{"formula": "Li3Al2H4", "sg": "R-3m", "case": "no spin", "xc": "r2SCAN+rVV10", "energy of formation [eV per atom]": -0.27}
{"formula": "Tl4YNp3S8", "sg": "R-3m", "xc": "r2SCAN+rVV10", "energy of formation [eV per atom]": -1.55}
{"formula": "CdSb6S8I4", "sg": "P-1", "xc": "r2SCAN+rVV10", "energy of formation [eV per atom]": -0.41}
{"formula": "HfP2", "sg": "I4/mcm", "xc": "r2SCAN", "energy of formation [eV per atom]": -1.02}
{"formula": "Sc2Ni3", "sg": "Cmce", "xc": "r2SCAN", "energy of formation [eV per atom]": -0.43}
{"formula": "Nb2Co3Sn2", "sg": "R3m", "xc": "r2SCAN", "energy of formation [eV per atom]": -0.15}
{"formula": "C3H5ClN2S", "sg": "P21/c", "xc": "LDA", "remark": "doubtful: it includes the strain energy of another functional's geometry", "energy of formation [eV per atom]": -0.27}
{"formula": "CuOsF7", "sg": "Imma", "xc": "r2SCAN", "energy of formation [eV per atom]": -1.93}
{"formula": "Pt5AlGe", "sg": "P4/mmm", "xc": "optB88-vdW", "energy of formation [eV per atom]": -0.50}
{"formula": "SrPt2Zn9", "sg": "I41/amd", "xc": "r2SCAN", "energy of formation [eV per atom]": -0.43}
{"formula": "ScFeGe", "sg": "P-62m", "xc": "r2SCAN", "energy of formation [eV per atom]": -0.57}
{"formula": "ZnHfO3", "sg": "Amm2", "xc": "SOGGA", "energy of formation [eV per atom]": -2.34}